aluminium arsenate (Cmcm, orthorhombic), lattice fixed to that of AlNbO4 | HSE06+BSE | binding energy of the lowest Q = 0 exciton 0.680 eV | index of refraction at 589 nm (excitons included) 1.880 [measured: unstrained AlAsO4 (trigonal, P3121): refractive index 1.596 (at 589.6 nm)]